r²SCAN gives ScMnRu2C in P4/mmm, no. 123 a density of states at the Fermi level of 0.42 per eV per atom.